First-principles data

r2SCAN run on monoclinic Sn6Ge7Pb3 (space group Pm) finished: distance from tin to the closest atom in its first coordination shell = 2.616 angstrom, distance from Sn to its farthest first-shell neighbor = 2.862 angstrom